Calculated properties

When Al8Ru5CoPt2 (I4/mmm) is calculated with PBEsol+DMFT, the electronic heat capacity coefficient γ is 18.53 mJ/(mol K²). We ran PBEsol+DMFT on CuPtCo5 (I4mm) and found that its electronic heat capacity coefficient γ is 122.64 mJ/(mol K²).